Calculated properties

Calculations on CeIr3B (Pm-3m) with GGA-PBE yield a volume of the unit cell (Z = 1) of 77.60 Å³ and a volume per atom of 15.52 Å³. Calculations on Be$_{4}$AgZn (F$\bar{4}$3m, No. 216) with PW91 yield a unit cell volume of 251.8 Å³ and a number of atoms in the cell of 24. Calculations on Ba$_{2}$Pt$_{2}$Al (R$\bar{3}$m, No. 166) with PET-MAD-S 1.6 (machine-learned potential) yield a conventional cell volume (hexagonal axes, Z = 3) of 519.8 Å³. Calculations on LiHoMgWN4 (I-4) with r²SCAN yield a unit cell volume (Z = 2) of 218.9 Å³ and a volume per atom of 13.68 Å³. With PET-OMat-S (machine-learned potential), we obtain for HoH$_{3}$O$_{3}$ (P6$_{3}$/m, No. 176) a unit cell volume (14 atoms) of 121.3 Å³. Calculations on ScZn$_{3}$B (Pm$\bar{3}$m, No. 221) with GGA-PBE yield a cell volume V (Z = 1) of 75.35 Å³. Calculations on Ni$_{3}$PtGa$_{2}$ (Cmmm, No. 65) with r²SCAN yield a conventional cell volume (Z = 2) of 148.0 Å³ and a volume per atom of 12.33 Å³. Calculations on Heusler FeCo$_{2}$Ge (Fm$\bar{3}$m, No. 225) with PET-OMat-S (machine-learned potential) yield a unit cell volume of 188.7 Å³ and a number of atoms in the cell of 16. Calculations on ScAg$_{2}$Zn (Fm$\bar{3}$m, No. 225) with DFT-LDA yield a unit cell volume of 260.6 Å³ and a number of formula units Z of 4. Calculations on Sr2TiFeO6 (P4/mmm) with r2SCAN+rVV10 yield a cell volume of 114.6 Å³ and a number of formula units Z of 1. Calculations on Tm$_{3}$Ni$_{2}$Zn (Fd$\bar{3}$m, No. 227) with GGA-PBE yield a cell volume V (96 atoms) of 1842 Å³. Calculations on ZrNbFe$_{3}$Co (R3m, No. 160) with GGA-PBEsol (remark: not the ground state) yield a unit cell volume (hexagonal axes, 18 atoms) of 231.4 Å³. Calculations on Mn3PtN (P-4m2) with r²SCAN yield a cell volume V of 62.55 Å³ and a number of atoms in the cell of 5. With HSE, we obtain for TiPt$_{5}$ (Cmmm, No. 65) a volume of the unit cell (Z = 2) of 180.0 Å³. Calculations on LiGe (Cmcm) with rev-vdW-DF2 yield a volume of the unit cell of 136.6 Å³, a number of formula units Z of 4 and a volume per atom of 17.07 Å³. Calculations on beta-tin monosulfide (Cmcm, No. 63) with rev-vdW-DF2 yield a unit-cell volume of 192.9 Å³ and a number of formula units Z of 4. With r²SCAN, we obtain for LiPd$_{2}$GaO$_{6}$ (C2/c, No. 15) a cell volume V (Z = 4) of 468.4 Å³ and a volume per atom of 11.71 Å³. Calculations on CrGe$_{2}$Se$_{3}$ (Immm, No. 71) with PET-OMat-S (machine-learned potential) yield a unit cell volume (12 atoms) of 258.6 Å³. With r2SCAN+rVV10, we obtain for Ni$_{5}$Rh$_{6}$ (P$\bar{1}$, No. 2) a unit-cell volume of 136.4 Å³ and a number of atoms in the cell of 11. With r²SCAN, we obtain for Ga$_{5}$NAs$_{3}$Sb (R3m, No. 160) a cell volume (hexagonal axes) of 647.7 Å³ and a number of formula units Z of 3. With r²SCAN, we obtain for Ag$_{2}$InAlS$_{2}$Se$_{2}$ (P1, No. 1) a unit-cell volume of 196.0 Å³ and a number of formula units Z of 1. With HSE, we obtain for Mn$_{6}$C (P$\bar{3}$1m, No. 162) a unit cell volume (Z = 1) of 66.82 Å³. With r²SCAN, we obtain for CaTi2Ga4 (I4/mmm) a cell volume V of 250.7 Å³ and a number of atoms in the cell of 14. Calculations on InGe$_{3}$N$_{5}$ (P$\bar{6}$m2, No. 187) with r²SCAN yield a unit cell volume (Z = 1) of 104.1 Å³ and a volume per atom of 11.57 Å³. Calculations on Er2Fe3Ga (R-3m) with r²SCAN yield a cell volume (hexagonal axes) of 299.2 Å³ and a number of atoms in the cell of 18. With HSE, we obtain for Cs$_{2}$ZrO$_{3}$ (cesium zirconate) (Cmcm, No. 63) a cell volume V of 524.4 Å³ and a number of formula units Z of 4. Calculations on Bi$_{2}$Si$_{2}$O$_{7}$ (C2/m, No. 12) with r²SCAN yield a cell volume V (22 atoms) of 305.4 Å³. With MACE-MPA-0 (machine-learned potential), we obtain for MnGa (P2$_{1}$3, No. 198) a unit cell volume (Z = 4) of 116.0 Å³. With PET-OMAD-S (machine-learned potential), we obtain for Hg$_{2}$BeS$_{2}$Se (I$\bar{4}$m2, No. 119) a unit-cell volume (Z = 2) of 263.7 Å³. Calculations on CdRhPuO$_{6}$ (P$\bar{3}$1c, No. 163) with r2SCAN+U yield a unit cell volume of 232.9 Å³ and a number of atoms in the cell of 18. With GGA-PBEsol, we obtain for Fe6CoPt (P4/mmm) a volume of the unit cell (8 atoms) of 94.21 Å³ and a volume per atom of 11.78 Å³. Calculations on Zr$_{3}$V$_{2}$Si$_{3}$ (P6$_{3}$/mcm, No. 193) with GGA-PBEsol yield a cell volume V of 257.1 Å³, a number of formula units Z of 2 and a volume per atom of 16.07 Å³.